| Compound | Symmetry | Functional | E_above_hull [meV per atom] | Cohesive energy [eV per atom] | Calculated density [g cm⁻³] | Formation energy per atom including spin-orbit coupling [eV per atom] |
|---|---|---|---|---|---|---|
| Li<sub>2</sub>SbPO<sub>2</sub>F<sub>6</sub> | P1, no. 1 | r²SCAN | 41 | 4.34 | 3.10 | -2.665 |